Ag3Al5 [P2/m], neutral Al vacancy (next to 5 Ag and 7 Al), 32-atom cell, Ag-rich by SevenNet-l3i5 (machine-learned potential) => formation energy 0.36 eV
Ge11 Si2 Sn3 [#156], neutral germanium vacancy (VGe) (site 6 of 11), 48-atom supercell, elemental reference states by PET-OMat-S (machine-learned potential) => formation energy 1.43 eV
Ni9 Ti1 Zr2 [#123], neutral antisite zirconium on the nickel sublattice (ZrNi) (site 3 of 4), 48-atom supercell, elemental reference states by r2SCAN+rVV10 => formation energy 2.34 eV
Y5Rh2In4 [Pbam], neutral Rh vacancy, Rh-rich by DFT-r2SCAN => formation energy 1.69 eV
C2 S1 Sb1 Zr4 [#187], neutral sulfur vacancy (VS), 32-atom supercell, elemental reference states by DFT-HSE06 (remark: doubtful: it includes the strain energy of another functional's geometry) => formation energy 4.44 eV
Ga4P2AsSb [Pm], neutral Ga-on-P antisite (site 1 of 2), 32-atom cell, from the pure elements by DFT-PBEsol => formation energy 1.59 eV
Li5CuO4 [C2/m], neutral Cu vacancy, 40-atom cell, from the pure elements by DFT-PBEsol => formation energy 5.55 eV
RaCd2P2 [I4/mmm], neutral P vacancy, 25-atom cell, from the pure elements by DFT-PBEsol (remark: doubtful) => formation energy 1.48 eV
As6 Ga7 P1 [#160], neutral antisite gallium on the arsenic sublattice (GaAs) (site 6 of 6), 42-atom supercell, elemental reference states by PET-OMat-S (machine-learned potential) => formation energy 1.90 eV
S5 Se3 Ta1 W3 [#8], neutral antisite selenium on the tungsten sublattice (SeW) (site 2 of 3), 24-atom supercell, elemental reference states by MS-PBEl (remark: doubtful: it includes the strain energy of another functional's geometry) => formation energy 4.65 eV
BaCaGa2Si2 [P63/mmc], neutral Ca vacancy, 36-atom cell, from the pure elements by PET-OMat-S (machine-learned potential) => formation energy 2.22 eV
Cd1 S3 Se3 Zn5 [#146], neutral sulfur vacancy (VS) (site 2 of 3), 24-atom supercell, elemental reference states by DFT-PBEsol => formation energy 3.71 eV